Computed values

Formula, Symmetry, Theory, Result
SrB4O7, Pmn2_1, r²SCAN, electric field gradient V_zz at Sr 2.96 ×10²¹ V/m²; (V_xx − V_yy)/V_zz at the Sr site 0.75; magnitude of the Sr quadrupole coupling constant 21.9 MHz; position of the highest-frequency peak in the strontium NQR spectrum 3.47 MHz
NaLi2CrCl6, C2/c, r²SCAN+U, electric field gradient V_zz at Na 0.43 ×10²¹ V/m²; (V_xx − V_yy)/V_zz at the Na site 0.79; magnitude of the Na quadrupole coupling constant 1.09 MHz; position of the highest-frequency peak in the sodium NQR spectrum 0.600 MHz; electric field gradient V_zz at Li -0.043 ×10²¹ V/m²; (V_xx − V_yy)/V_zz at the Li site 0.97
BaPd2F11, I4/mcm, r²SCAN, electric field gradient V_zz at Ba 2.80 ×10²¹ V/m²; (V_xx − V_yy)/V_zz at the Ba site 0.00; magnitude of the Ba quadrupole coupling constant 16.0 MHz; position of the highest-frequency peak in the barium NQR spectrum 7.99 MHz
UPdSi, Pnma, r²SCAN, electric field gradient V_zz at Pd 2.99 ×10²¹ V/m²; (V_xx − V_yy)/V_zz at the Pd site 0.43; magnitude of the Pd quadrupole coupling constant 47.7 MHz; position of the highest-frequency peak in the palladium NQR spectrum 13.8 MHz; electric field gradient V_zz at Si 1.17 ×10²¹ V/m²; (V_xx − V_yy)/V_zz at the Si site 0.18
Ta4CN3, Pm-3m, r²SCAN, electric field gradient V_zz at C 0.00 ×10²¹ V/m²; electric field gradient V_zz at N 0.02 ×10²¹ V/m²
Ta6VRu5, Cmmm, r²SCAN, electric field gradient V_zz at V -0.45 ×10²¹ V/m²; (V_xx − V_yy)/V_zz at the V site 0.38; magnitude of the V quadrupole coupling constant 0.563 MHz; position of the highest-frequency peak in the vanadium NQR spectrum 0.119 MHz
Sc2GaP, Cmcm, r²SCAN, electric field gradient V_zz at Ga -2.50 ×10²¹ V/m²; (V_xx − V_yy)/V_zz at the Ga site 0.26; magnitude of the Ga quadrupole coupling constant 10.3 MHz; position of the highest-frequency peak in the gallium NQR spectrum 5.23 MHz; electric field gradient V_zz at P -2.23 ×10²¹ V/m²; (V_xx − V_yy)/V_zz at the P site 0.08
CaAg2F4, Cmmm, r²SCAN, electric field gradient V_zz at Ag 2.52 ×10²¹ V/m²; (V_xx − V_yy)/V_zz at the Ag site 0.21; electric field gradient V_zz at Ca 2.87 ×10²¹ V/m²; (V_xx − V_yy)/V_zz at the Ca site 0.70; magnitude of the Ca quadrupole coupling constant 2.83 MHz; position of the highest-frequency peak in the calcium NQR spectrum 0.575 MHz
AuSeBr, Pnma, r²SCAN+rVV10, electric field gradient V_zz at Se 6.40 ×10²¹ V/m²; (V_xx − V_yy)/V_zz at the Se site 0.32; electric field gradient V_zz at Br 48.3 ×10²¹ V/m²; (V_xx − V_yy)/V_zz at the Br site 0.01; magnitude of the Br quadrupole coupling constant 360 MHz; position of the highest-frequency peak in the bromine NQR spectrum 180 MHz
Ba3CaRh2O9, C2/c, r²SCAN, electric field gradient V_zz at Ca 0.25 ×10²¹ V/m²; (V_xx − V_yy)/V_zz at the Ca site 0.86; magnitude of the Ca quadrupole coupling constant 0.247 MHz; position of the highest-frequency peak in the calcium NQR spectrum 0.049 MHz; electric field gradient V_zz at Rh 4.09 ×10²¹ V/m²; (V_xx − V_yy)/V_zz at the Rh site 0.32
Hf2Co2Si, Cmmm, r²SCAN, electric field gradient V_zz at Hf -12.0 ×10²¹ V/m²; (V_xx − V_yy)/V_zz at the Hf site 0.70; magnitude of the Hf quadrupole coupling constant 979 MHz; position of the highest-frequency peak in the hafnium NQR spectrum 199 MHz; electric field gradient V_zz at Co 8.97 ×10²¹ V/m²; (V_xx − V_yy)/V_zz at the Co site 0.19
Ti3Co2Ni, P4/mmm, r²SCAN, electric field gradient V_zz at Co 0.09 ×10²¹ V/m²; (V_xx − V_yy)/V_zz at the Co site 0.00; magnitude of the Co quadrupole coupling constant 0.878 MHz; position of the highest-frequency peak in the cobalt NQR spectrum 0.188 MHz; electric field gradient V_zz at Ni -0.41 ×10²¹ V/m²; (V_xx − V_yy)/V_zz at the Ni site 0.00
Ca2RuH6, Fm-3m, r²SCAN, electric field gradient V_zz at Ca 0.00 ×10²¹ V/m²; electric field gradient V_zz at Ru 0.00 ×10²¹ V/m²; electric field gradient V_zz at H 0.87 ×10²¹ V/m²; (V_xx − V_yy)/V_zz at the H site 0.00; magnitude of the H quadrupole coupling constant 0.060 MHz; position of the highest-frequency peak in the hydrogen NQR spectrum 0.045 MHz
NbRhGa2, P4/mmm, r²SCAN, electric field gradient V_zz at Ga -3.73 ×10²¹ V/m²; (V_xx − V_yy)/V_zz at the Ga site 0.00; magnitude of the Ga quadrupole coupling constant 15.4 MHz; position of the highest-frequency peak in the gallium NQR spectrum 7.71 MHz
CsAgS4, P212121, r²SCAN+rVV10, electric field gradient V_zz at Cs -5.04 ×10²¹ V/m²; (V_xx − V_yy)/V_zz at the Cs site 0.76; magnitude of the Cs quadrupole coupling constant 0.418 MHz; position of the highest-frequency peak in the cesium NQR spectrum 0.084 MHz; electric field gradient V_zz at Ag -7.45 ×10²¹ V/m²; (V_xx − V_yy)/V_zz at the Ag site 0.89
SrCuCrTe3, P21/m, r²SCAN+rVV10, electric field gradient V_zz at Sr 2.24 ×10²¹ V/m²; (V_xx − V_yy)/V_zz at the Sr site 0.00; magnitude of the Sr quadrupole coupling constant 16.5 MHz; position of the highest-frequency peak in the strontium NQR spectrum 2.75 MHz; electric field gradient V_zz at Cu 1.60 ×10²¹ V/m²; (V_xx − V_yy)/V_zz at the Cu site 0.71
M'-type YTaO4, -, r²SCAN, electric field gradient V_zz at Y -4.36 ×10²¹ V/m²; (V_xx − V_yy)/V_zz at the Y site 0.23; electric field gradient V_zz at Ta -29.5 ×10²¹ V/m²; (V_xx − V_yy)/V_zz at the Ta site 0.20; magnitude of the Ta quadrupole coupling constant 2260 MHz; position of the highest-frequency peak in the tantalum NQR spectrum 482 MHz
K2CdSn, Cmcm, r²SCAN, electric field gradient V_zz at K -1.03 ×10²¹ V/m²; (V_xx − V_yy)/V_zz at the K site 0.59; magnitude of the K quadrupole coupling constant 1.50 MHz; position of the highest-frequency peak in the potassium NQR spectrum 0.794 MHz; electric field gradient V_zz at Cd -24.3 ×10²¹ V/m²; (V_xx − V_yy)/V_zz at the Cd site 0.18
Co6Ga5Ge, Cmmm, r²SCAN, electric field gradient V_zz at Ge 0.94 ×10²¹ V/m²; (V_xx − V_yy)/V_zz at the Ge site 0.31; magnitude of the Ge quadrupole coupling constant 4.47 MHz; position of the highest-frequency peak in the germanium NQR spectrum 0.739 MHz
Ti2NiGa, P4/mmm, r²SCAN, electric field gradient V_zz at Ti 0.82 ×10²¹ V/m²; (V_xx − V_yy)/V_zz at the Ti site 0.00; magnitude of the Ti quadrupole coupling constant 4.88 MHz; position of the highest-frequency peak in the titanium NQR spectrum 1.04 MHz; electric field gradient V_zz at Ni -4.39 ×10²¹ V/m²; (V_xx − V_yy)/V_zz at the Ni site 0.00
Y3Rh2Sn, P4/mmm, r²SCAN, electric field gradient V_zz at Rh 2.40 ×10²¹ V/m²; (V_xx − V_yy)/V_zz at the Rh site 0.00; electric field gradient V_zz at Sn -17.2 ×10²¹ V/m²; (V_xx − V_yy)/V_zz at the Sn site 0.00
Tl2PaCl7, C2/c, r²SCAN+rVV10, electric field gradient V_zz at Tl 5.11 ×10²¹ V/m²; (V_xx − V_yy)/V_zz at the Tl site 0.60; electric field gradient V_zz at Pa -18.7 ×10²¹ V/m²; (V_xx − V_yy)/V_zz at the Pa site 0.55
Sr2IrPdAl4, Amm2, r²SCAN, electric field gradient V_zz at Pd 8.14 ×10²¹ V/m²; (V_xx − V_yy)/V_zz at the Pd site 0.20; magnitude of the Pd quadrupole coupling constant 130 MHz; position of the highest-frequency peak in the palladium NQR spectrum 38.7 MHz
Ag2InTe3, Cc, r²SCAN+rVV10, electric field gradient V_zz at In -3.56 ×10²¹ V/m²; (V_xx − V_yy)/V_zz at the In site 0.97; magnitude of the In quadrupole coupling constant 66.5 MHz; position of the highest-frequency peak in the indium NQR spectrum 10.2 MHz
Ba7Sn3N2, Cmmm, r²SCAN, electric field gradient V_zz at N 0.86 ×10²¹ V/m²; (V_xx − V_yy)/V_zz at the N site 0.01; magnitude of the N quadrupole coupling constant 0.426 MHz; position of the highest-frequency peak in the nitrogen NQR spectrum 0.321 MHz
AgZn3, Pmm2, r²SCAN, electric field gradient V_zz at Ag -1.63 ×10²¹ V/m²; (V_xx − V_yy)/V_zz at the Ag site 0.39
Pd2PtTe2, Ibam, r²SCAN, electric field gradient V_zz at Pd -1.97 ×10²¹ V/m²; (V_xx − V_yy)/V_zz at the Pd site 0.50; magnitude of the Pd quadrupole coupling constant 31.4 MHz; position of the highest-frequency peak in the palladium NQR spectrum 9.02 MHz; electric field gradient V_zz at Te -14.7 ×10²¹ V/m²
Fr2TcBr6, Fm-3m, r²SCAN+rVV10, electric field gradient V_zz at Fr 0.099 ×10²¹ V/m²; (V_xx − V_yy)/V_zz at the Fr site 0.00; electric field gradient V_zz at Tc -0.006 ×10²¹ V/m²; (V_xx − V_yy)/V_zz at the Tc site 0.00; magnitude of the Tc quadrupole coupling constant 0.020 MHz; position of the highest-frequency peak in the technetium NQR spectrum 0.003 MHz
Li3AuO2, P4_2/mnm, r²SCAN, electric field gradient V_zz at O 10.8 ×10²¹ V/m²; (V_xx − V_yy)/V_zz at the O site 0.02; magnitude of the O quadrupole coupling constant 6.67 MHz; position of the highest-frequency peak in the oxygen NQR spectrum 2.00 MHz
ordered Rb0.5K0.5MnBr3, C2/c, r²SCAN+U+rVV10, electric field gradient V_zz at Rb 1.98 ×10²¹ V/m²; (V_xx − V_yy)/V_zz at the Rb site 0.54; magnitude of the Rb quadrupole coupling constant 6.38 MHz; position of the highest-frequency peak in the rubidium NQR spectrum 3.34 MHz; electric field gradient V_zz at K -0.75 ×10²¹ V/m²; (V_xx − V_yy)/V_zz at the K site 0.92
Ca3PdAu8, R3m, r²SCAN, electric field gradient V_zz at Pd -1.12 ×10²¹ V/m²; (V_xx − V_yy)/V_zz at the Pd site 0.00; magnitude of the Pd quadrupole coupling constant 17.8 MHz; position of the highest-frequency peak in the palladium NQR spectrum 5.35 MHz
K4ScNp3O12, C2/m, r²SCAN+U, electric field gradient V_zz at Sc 0.93 ×10²¹ V/m²; (V_xx − V_yy)/V_zz at the Sc site 0.42; magnitude of the Sc quadrupole coupling constant 4.92 MHz; position of the highest-frequency peak in the scandium NQR spectrum 1.04 MHz